DFT results

Within r²SCAN, the (130) tetragonal CsAu₄Ga₄ surface (I4/m, #87) is found to have a work function of 3.5 eV.

the (100) monoclinic Ti₂IrGe₂ surface (C2/m, #12) (8.7 Å thick film) was studied in HISS, where its work function equals 4.4 eV.

The (001) surface of Mn2FeGe3 (Cmmm) (ending in half a plane of Ge over Mn2FeGe) was studied in r²SCAN, where its work function equals 4.9 eV.

The (1110) surface of Ge5Te4Se (I4/mmm) (ending in 0.5 Ge (out of Ge5Te4Se) over Ge5Te4Se) was studied in r²SCAN+rVV10, where its work function equals 4.6 eV.